First-principles data

formula  symmetry  case  theory  work of adhesion to MgO(001) by r2SCAN [J/m²]  wetting ratio with MgO(001) by r2SCAN  energy of the interface with MgO(001) by r2SCAN [J/m²]
GaSc$_{4}$Te$_{3}$  P2/c, monoclinic  partner: MgO(001)  r2SCAN  0.44  0.39  1.21